{"compound": "La₂Pt₃Al₄Sn", "space_group": "P4̄m2", "method": "DFT (r2SCAN)", "E above hull [meV atom⁻¹]": 71, "cohesive energy [eV/atom]": 5.29, "density of states at the Fermi energy [per eV per atom]": 0.57, "bare Sommerfeld coefficient [mJ/(mol K²)]": 13.5, "ρ_calc [g/cm^3]": 8.87, "formation energy per atom including spin-orbit coupling [eV/atom]": -1.029}
{"compound": "Sc₂ZrCo", "space_group": "Cmcm", "method": "DFT (r2SCAN)", "E above hull [meV atom⁻¹]": 52, "cohesive energy [eV/atom]": 4.74, "density of states at the Fermi energy [per eV per atom]": 0.81, "bare Sommerfeld coefficient [mJ/(mol K²)]": 7.64, "ρ_calc [g/cm^3]": 4.95}
{"compound": "MgAu6Zn", "space_group": "P4/mmm", "method": "DFT (r2SCAN)", "E above hull [meV atom⁻¹]": 20, "cohesive energy [eV/atom]": 3.22, "density of states at the Fermi energy [per eV per atom]": 0.30, "bare Sommerfeld coefficient [mJ/(mol K²)]": 5.60, "ρ_calc [g/cm^3]": 15.55, "formation energy per atom including spin-orbit coupling [eV/atom]": -0.268}
{"compound": "CePm2Sm3N6", "space_group": "C2/m", "method": "DFT (r2SCAN)", "E above hull [meV atom⁻¹]": 2, "density of states at the Fermi energy [per eV per atom]": 0.37, "bare Sommerfeld coefficient [mJ/(mol K²)]": 10.6, "ρ_calc [g/cm^3]": 8.22, "total magnetisation with the Pm and Sm 4f moments omitted [μB per formula unit]": 0.00}
{"compound": "Mg₄Rh₇Sb₆", "space_group": "Im3̄m", "method": "DFT (r2SCAN)", "E above hull [meV atom⁻¹]": 36, "cohesive energy [eV/atom]": 4.12, "density of states at the Fermi energy [per eV per atom]": 0.26, "bare Sommerfeld coefficient [mJ/(mol K²)]": 10.5, "ρ_calc [g/cm^3]": 8.36, "formation energy per atom including spin-orbit coupling [eV/atom]": -0.574}
{"compound": "Nb2MnIn", "space_group": "P4/mmm", "method": "DFT (r2SCAN)", "E above hull [meV atom⁻¹]": 109, "cohesive energy [eV/atom]": 4.60, "density of states at the Fermi energy [per eV per atom]": 0.52, "bare Sommerfeld coefficient [mJ/(mol K²)]": 4.92, "ρ_calc [g/cm^3]": 8.19}
{"compound": "EuPdIn4", "space_group": "Cmcm", "method": "DFT (r2SCAN)", "E above hull [meV atom⁻¹]": 0.0, "cohesive energy [eV/atom]": 3.23, "density of states at the Fermi energy [per eV per atom]": 0.40, "bare Sommerfeld coefficient [mJ/(mol K²)]": 5.70, "ρ_calc [g/cm^3]": 8.30}
{"compound": "Sc₃GeN", "space_group": "Pm3̄m", "method": "DFT (r2SCAN)", "E above hull [meV atom⁻¹]": 85, "cohesive energy [eV/atom]": 5.44, "density of states at the Fermi energy [per eV per atom]": 0.56, "bare Sommerfeld coefficient [mJ/(mol K²)]": 6.60, "ρ_calc [g/cm^3]": 4.48}
{"compound": "LaCuGa", "space_group": "Pnma", "method": "DFT (r2SCAN)", "E above hull [meV atom⁻¹]": 9, "cohesive energy [eV/atom]": 4.05, "density of states at the Fermi energy [per eV per atom]": 0.58, "bare Sommerfeld coefficient [mJ/(mol K²)]": 4.14, "ρ_calc [g/cm^3]": 7.22}
{"compound": "NiSnBi", "space_group": "R-3m", "method": "r2SCAN+rVV10", "E above hull [meV atom⁻¹]": 101, "cohesive energy [eV/atom]": 3.70, "density of states at the Fermi energy [per eV per atom]": 0.32, "bare Sommerfeld coefficient [mJ/(mol K²)]": 2.28, "ρ_calc [g/cm^3]": 9.38, "formation energy per atom including spin-orbit coupling [eV/atom]": -0.045}
{"compound": "IrPt₂Cu", "space_group": "Cmmm", "method": "DFT (r2SCAN)", "E above hull [meV atom⁻¹]": 40, "cohesive energy [eV/atom]": 5.67, "density of states at the Fermi energy [per eV per atom]": 0.68, "bare Sommerfeld coefficient [mJ/(mol K²)]": 6.40, "ρ_calc [g/cm^3]": 18.93, "formation energy per atom including spin-orbit coupling [eV/atom]": -0.075}
{"compound": "Na₉Sn₄", "space_group": "P6₃/mmc", "method": "DFT (r2SCAN)", "E above hull [meV atom⁻¹]": 0.0, "cohesive energy [eV/atom]": 2.00, "density of states at the Fermi energy [per eV per atom]": 0.30, "bare Sommerfeld coefficient [mJ/(mol K²)]": 9.1, "ρ_calc [g/cm^3]": 3.12, "formation energy per atom including spin-orbit coupling [eV/atom]": -0.249}
{"compound": "Cu₂RhF₆", "space_group": "Pnnm", "method": "r2SCAN+U", "E above hull [meV atom⁻¹]": 106, "density of states at the Fermi energy [per eV per atom]": 0.38, "bare Sommerfeld coefficient [mJ/(mol K²)]": 8.19, "ρ_calc [g/cm^3]": 4.95}
{"compound": "YSc₂CBi", "space_group": "P4/mmm", "method": "DFT (r2SCAN)", "E above hull [meV atom⁻¹]": 100, "cohesive energy [eV/atom]": 5.13, "density of states at the Fermi energy [per eV per atom]": 0.66, "bare Sommerfeld coefficient [mJ/(mol K²)]": 7.80, "ρ_calc [g/cm^3]": 6.43, "formation energy per atom including spin-orbit coupling [eV/atom]": -0.698}
{"compound": "Ta₂VSe₄", "space_group": "C2/m", "method": "DFT (r2SCAN)", "E above hull [meV atom⁻¹]": 36, "cohesive energy [eV/atom]": 5.33, "density of states at the Fermi energy [per eV per atom]": 0.39, "bare Sommerfeld coefficient [mJ/(mol K²)]": 6.51, "ρ_calc [g/cm^3]": 8.76, "formation energy per atom including spin-orbit coupling [eV/atom]": -0.945}
{"compound": "Mg₂Ag₅Ga₄", "space_group": "Immm", "method": "DFT (r2SCAN)", "E above hull [meV atom⁻¹]": 82, "cohesive energy [eV/atom]": 2.66, "density of states at the Fermi energy [per eV per atom]": 0.28, "bare Sommerfeld coefficient [mJ/(mol K²)]": 7.3, "ρ_calc [g/cm^3]": 7.00}
{"compound": "FeNiP4", "space_group": "P2/m", "method": "DFT (r2SCAN)", "E above hull [meV atom⁻¹]": 15, "cohesive energy [eV/atom]": 4.23, "density of states at the Fermi energy [per eV per atom]": 0.14, "bare Sommerfeld coefficient [mJ/(mol K²)]": 1.98, "ρ_calc [g/cm^3]": 4.98}
{"compound": "NiAgAu₂", "space_group": "P4/mmm", "method": "DFT (r2SCAN)", "E above hull [meV atom⁻¹]": 74, "cohesive energy [eV/atom]": 3.57, "density of states at the Fermi energy [per eV per atom]": 0.29, "bare Sommerfeld coefficient [mJ/(mol K²)]": 2.72, "ρ_calc [g/cm^3]": 14.84, "formation energy per atom including spin-orbit coupling [eV/atom]": 0.014}
{"compound": "Zr4ON", "space_group": "C2/c", "method": "DFT (r2SCAN)", "E above hull [meV atom⁻¹]": 127, "cohesive energy [eV/atom]": 6.62, "density of states at the Fermi energy [per eV per atom]": 0.64, "bare Sommerfeld coefficient [mJ/(mol K²)]": 9.00, "ρ_calc [g/cm^3]": 6.78}
{"compound": "Sc₃InCN", "space_group": "P3̄m1", "method": "DFT (r2SCAN)", "E above hull [meV atom⁻¹]": 83, "cohesive energy [eV/atom]": 5.58, "density of states at the Fermi energy [per eV per atom]": 0.47, "bare Sommerfeld coefficient [mJ/(mol K²)]": 6.66, "ρ_calc [g/cm^3]": 4.77}
{"compound": "CaPd₄In₂Al", "space_group": "R3̄m", "method": "DFT (r2SCAN)", "E above hull [meV atom⁻¹]": 55, "cohesive energy [eV/atom]": 4.07, "density of states at the Fermi energy [per eV per atom]": 0.32, "bare Sommerfeld coefficient [mJ/(mol K²)]": 6.00, "ρ_calc [g/cm^3]": 8.32}
{"compound": "Er₆Ni₂Ga", "space_group": "Immm", "method": "DFT (r2SCAN)", "E above hull [meV atom⁻¹]": 0.0, "density of states at the Fermi energy [per eV per atom]": 0.78, "bare Sommerfeld coefficient [mJ/(mol K²)]": 16.47, "ρ_calc [g/cm^3]": 9.39}
{"compound": "Sc2Mn4Zn3C3", "space_group": "C2/c", "method": "DFT (r2SCAN)", "E above hull [meV atom⁻¹]": 0.0, "cohesive energy [eV/atom]": 4.35, "density of states at the Fermi energy [per eV per atom]": 0.60, "bare Sommerfeld coefficient [mJ/(mol K²)]": 16.9, "ρ_calc [g/cm^3]": 6.11}
{"compound": "PdPtCu₂", "space_group": "P4/mmm", "method": "DFT (r2SCAN)", "E above hull [meV atom⁻¹]": 24, "cohesive energy [eV/atom]": 4.52, "density of states at the Fermi energy [per eV per atom]": 0.79, "bare Sommerfeld coefficient [mJ/(mol K²)]": 7.40, "ρ_calc [g/cm^3]": 13.37, "formation energy per atom including spin-orbit coupling [eV/atom]": -0.123}
{"compound": "NbPtAl", "space_group": "P6₃/mmc", "method": "DFT (r2SCAN)", "E above hull [meV atom⁻¹]": 58, "cohesive energy [eV/atom]": 5.99, "density of states at the Fermi energy [per eV per atom]": 0.61, "bare Sommerfeld coefficient [mJ/(mol K²)]": 4.32, "ρ_calc [g/cm^3]": 11.04, "formation energy per atom including spin-orbit coupling [eV/atom]": -0.749}
{"compound": "TiTaW₄", "space_group": "Cmmm", "method": "DFT (r2SCAN)", "E above hull [meV atom⁻¹]": 14, "cohesive energy [eV/atom]": 7.50, "density of states at the Fermi energy [per eV per atom]": 0.67, "bare Sommerfeld coefficient [mJ/(mol K²)]": 9.42, "ρ_calc [g/cm^3]": 16.48, "formation energy per atom including spin-orbit coupling [eV/atom]": -0.070}
{"compound": "Ag₃NiCl₈", "space_group": "C2/m", "method": "r2SCAN+U+rVV10", "E above hull [meV atom⁻¹]": 16, "density of states at the Fermi energy [per eV per atom]": 0.33, "bare Sommerfeld coefficient [mJ/(mol K²)]": 9.5, "ρ_calc [g/cm^3]": 4.05}
{"compound": "CaNi₄O₆", "space_group": "Cmcm", "method": "r2SCAN+U", "E above hull [meV atom⁻¹]": 54, "density of states at the Fermi energy [per eV per atom]": 0.35, "bare Sommerfeld coefficient [mJ/(mol K²)]": 9.1, "ρ_calc [g/cm^3]": 5.69}
{"compound": "LaNiPO", "space_group": "P4/nmm", "method": "DFT (r2SCAN)", "E above hull [meV atom⁻¹]": 0.0, "cohesive energy [eV/atom]": 5.83, "density of states at the Fermi energy [per eV per atom]": 0.33, "bare Sommerfeld coefficient [mJ/(mol K²)]": 3.12, "ρ_calc [g/cm^3]": 6.13}
{"compound": "MgHfIrPd", "space_group": "F-43m", "method": "DFT (r2SCAN)", "E above hull [meV atom⁻¹]": 66, "cohesive energy [eV/atom]": 5.64, "density of states at the Fermi energy [per eV per atom]": 0.46, "bare Sommerfeld coefficient [mJ/(mol K²)]": 4.28, "ρ_calc [g/cm^3]": 12.64, "formation energy per atom including spin-orbit coupling [eV/atom]": -0.813}
{"compound": "Ba₂ScSnSe₅", "space_group": "Cmc2₁", "method": "r2SCAN+rVV10", "E above hull [meV atom⁻¹]": 73, "cohesive energy [eV/atom]": 4.56, "density of states at the Fermi energy [per eV per atom]": 0.34, "bare Sommerfeld coefficient [mJ/(mol K²)]": 7.20, "ρ_calc [g/cm^3]": 5.31, "formation energy per atom including spin-orbit coupling [eV/atom]": -1.713}
{"compound": "HfCo₂Pd", "space_group": "P4/mmm", "method": "DFT (r2SCAN)", "E above hull [meV atom⁻¹]": 144, "cohesive energy [eV/atom]": 5.29, "density of states at the Fermi energy [per eV per atom]": 0.51, "bare Sommerfeld coefficient [mJ/(mol K²)]": 4.80, "ρ_calc [g/cm^3]": 11.97, "formation energy per atom including spin-orbit coupling [eV/atom]": -0.315}